| Formula | Space group | Method | Result |
|---|---|---|---|
| PbGeSi₄ | No. 156 | PET-OMAD-S (machine-learned potential) | unit cell volume (6 atoms) 139.4 Å³ |
| rutile CrO2 | P42/mnm | PET-OMat-S (machine-learned potential) | unit cell volume (Z = 2) 59.93 Å³ |